Q: What does DFT-PBE give for HfSiC2 (P63mc)?
A: The volume of the conventional unit cell (8 atoms) is 107.1 Å³.

Task: estimate the DFT-r2SCAN result for BaAuP (P6_3/mmc).
Answer: volume of the conventional unit cell (Z = 2) 154.8 Å³

Q: What does DFT-HSE06 give for AgMg2GaO4 (I-42m)?
A: The volume of the conventional unit cell (16 atoms) is 202.7 Å³.

Task: estimate the optB88-vdW result for Y2SiSe (R-3m).
Answer: volume of the conventional unit cell (hexagonal axes, Z = 3) 296.2 Å³

Q: What does DFT-r2SCAN give for Fe5Ga2Si (I4/mmm)?
A: The volume of the conventional unit cell (Z = 2) is 195.7 Å³ and the volume per atom is 12.23 Å³.

Task: estimate the DFT-HSE06 result for Mo2SiP (P4mm).
Answer: volume of the conventional unit cell 54.31 Å³, number of atoms in the cell 4 and volume per atom 13.58 Å³

Task: estimate the r2SCAN+SOC result for W2Pd3Pt3 (C222).
Answer: volume of the conventional unit cell (Z = 2) 239.4 Å³ and volume per atom 14.96 Å³

Q: What does DFT-r2SCAN give for lead fluorapatite (Pb5(PO4)3F)?
A: The volume of the conventional unit cell (Z = 2) is 628.3 Å³.